Simulation summary

[MACE-MPA-0 (machine-learned potential)] niobium chromium carbide (NbCr₂C₂) in R3̄m, rhombohedral: shear modulus (Hill average) = 101.7 GPa, Young's modulus (Hill average) = 267.4 GPa, elastic constant C11 = 431.5 GPa, elastic constant C12 = 123.0 GPa, elastic constant C13 = 160.6 GPa, elastic constant C33 = 414.3 GPa
[PBEsol] ordered Al₀.₁₂₅In₀.₇₅Ga₀.₁₂₅N in P3m1, trigonal: shear modulus (Hill average) = 60.21 GPa, Young's modulus (Hill average) = 158.8 GPa, elastic constant C11 = 226.7 GPa, elastic constant C12 = 106.9 GPa, elastic constant C13 = 94.38 GPa, elastic constant C33 = 267.8 GPa